DFT results

At the PET-MAD-S 1.6 (machine-learned potential) level, TiIrRhCd (space group F-43m, cubic) shows a lowest zone-center optical phonon frequency (negative if imaginary) of 152.1 cm-1.

According to r2SCAN+rVV10, chalcopyrite CdSnP2 has a ρ of 4.82 g/cm^3, a decomposition energy ΔE_d (compound minus competing phases) of -31 meV atom⁻¹ and a cohesive energy E_c of 3.14 eV/atom. As measured, it has a density of 4.85 g/cm³ (chalcopyrite, 298 K, X-ray).

At the r2SCAN level, NbCuSi (space group P4/nmm) shows an elastic constant C11 of 301 GPa, an elastic constant C12 of 160 GPa, an elastic constant C13 of 123 GPa, an elastic constant C33 of 340 GPa, an elastic constant C44 of 108 GPa and an elastic constant C66 of 167 GPa.

According to r2SCAN, Nb3V4Sn2 (space group P-3m1, trigonal) has a ρλ product along the least favorable axis of 52.4 ×10⁻¹⁶ Ω m².

At the r2SCAN level, Sr2Zr7O16 (space group R-3, rhombohedral) shows a distance between the nearest zirconium and oxygen atoms of 2.04 angstrom and a distance between the nearest strontium and oxygen atoms of 2.54 angstrom.

At the r2SCAN level, LaAlN2 (space group P3121) shows a total magnetic moment per atom of 0.00 μ_B/atom.

At the r2SCAN level, Hf5CuSb3 (space group P6_3/mcm, hexagonal) shows a pressure coefficient of the highest-frequency mode of 2.8 cm-1/GPa, a mode Grüneisen parameter γ of the highest optical phonon of 1.71, a minimum mode Grüneisen parameter γ_min (ω ≥ 50 cm-1) of 1.0 and a K of 132 GPa.

According to r2SCAN, MgPtPdSn (space group F-43m, cubic) has a cell volume per atom of 16.7 Å3/atom.